According to EAM (force field), cubic TaW (space group Pm-3m, cubic) has a unit cell volume of 33.54 Å³ and a number of formula units Z of 1. According to r2SCAN+D4, monoclinic BiBr2Cl (space group C2/m, monoclinic) has a unit-cell volume of 561.6 Å³, a number of formula units Z of 4 and a volume per atom of 35.10 Å³.